Simulation summary

According to r2SCAN+rVV10, In4P2Te3 (Imm2, no. 44) has a conventional cell volume of 557.6 Å³ and a number of atoms in the cell of 18. At the r2SCAN meta-GGA level, InTi3Si2 (P4/mmm, no. 123) shows a volume of the conventional unit cell of 95.11 Å³ and a number of formula units Z of 1.